First-principles data

Y12Ni2Sn3 (space group I4/mmm) was studied in r²SCAN, where its unit cell volume equals 944.2 Å³ and its number of atoms in the cell equals 34.
Within r²SCAN, B$_{3}$CsMg$_{4}$N$_{6}$ (space group No. 14) is found to have a unit cell volume (56 atoms) of 894.9 Å³.